{"formula": "rhombohedral SrYB2O6", "sg": "R-3", "xc": "rMS-RPBEl", "energy of formation [eV per atom]": -2.62}